Computed values

Ga4Sb3As (P-43m)
functional: r2SCAN+rVV10
heat capacity per unit mass at 300 K: 0.264 J g⁻¹ K⁻¹